Formula	Space group	Case	Method	Calculated band gap at the surface [eV]
Zn₂SeS	P3m1	(112̄0)-oriented surface, terminated by Zn₂SeS over Zn₂SeS	r²SCAN	2.08
TiSn₂O₆	P4₂/mnm	(1 0 0)-oriented surface, terminated by 3 O over TiSn₂	r²SCAN	2.23
AgCrF₄	P2₁/c	(1 0 1̄)-oriented surface, terminated by F over F and AgCr	r2SCAN+U	1.89
wurtz-stannite Li₂CdSiS₄	-	(0 1 0)-oriented surface, terminated by Li₂S₂ over S	r²SCAN	3.23